{"compound": "HfSnS3Se", "space_group": "Pm", "method": "SevenNet-0+D3(BJ) (machine-learned potential)", "cell volume V [Å³]": 134.2, "number of atoms in the cell": 6}
{"compound": "AgCl", "space_group": "P63mc", "method": "PBE+D3(BJ)", "cell volume V [Å³]": 107.6, "number of formula units Z": 2}
{"compound": "Mo6Ta5Hf", "space_group": "Immm, No. 71", "method": "PBEsol", "cell volume V (24 atoms) [Å³]": 396.2, "volume per atom [Å³]": 16.51}
{"compound": "Ta3WVC5", "space_group": "Imm2", "method": "PBEsol", "cell volume V [Å³]": 208.9, "number of atoms in the cell": 20}
{"compound": "magnesium silicon nitride (MgSiN2)", "space_group": "P-6m2, No. 187", "method": "r2SCAN+D3(BJ)", "cell volume V (Z = 1) [Å³]": 38.47}
{"compound": "TiTaRu2", "space_group": "Fm-3m", "method": "SevenNet-0 (machine-learned potential)", "cell volume V [Å³]": 245.9, "number of formula units Z": 4}
{"compound": "Ti2Mg2SrO7", "space_group": "Imm2, No. 44", "method": "AM05+U", "remark": "doubtful", "cell volume V (Z = 2) [Å³]": 268.8}
{"compound": "Cu2Pd", "space_group": "I4/mmm, No. 139", "method": "r²SCAN", "cell volume V [Å³]": 75.80, "number of formula units Z": 2, "volume per atom [Å³]": 12.63}
{"compound": "indium antimonide-I", "method": "PBEsol", "cell volume V [Å³]": 277.3, "number of formula units Z": 4}
{"compound": "HgCu2SiSe3S", "space_group": "Cm, No. 8", "method": "r2SCAN+rVV10", "cell volume V (Z = 2) [Å³]": 341.3}
{"compound": "MgCd2Te3", "space_group": "I-4m2, No. 119", "method": "PBE", "cell volume V (12 atoms) [Å³]": 424.3}
{"compound": "IrEu2H6", "space_group": "Fm-3m, No. 225", "method": "r²SCAN", "cell volume V (36 atoms) [Å³]": 425.5, "volume per atom [Å³]": 11.82}
{"compound": "VGeO4", "space_group": "I41md", "method": "PBEsol", "cell volume V [Å³]": 230.4, "number of atoms in the cell": 24}
{"compound": "Ge2Sc2Se5", "space_group": "R3m, No. 160", "method": "rVV10", "cell volume V (hexagonal axes, 27 atoms) [Å³]": 673.0, "volume per atom [Å³]": 24.92}
{"compound": "Ta2NbTi2Si5", "space_group": "R3m, No. 160", "method": "PET-OMAD-S (machine-learned potential)", "cell volume V (hexagonal axes) [Å³]": 489.2, "number of formula units Z": 3, "volume per atom [Å³]": 16.31}
{"compound": "Cu2O", "space_group": "Pn-3m", "method": "PBE", "cell volume V [Å³]": 79.15, "number of formula units Z": 2, "volume per atom [Å³]": 13.19}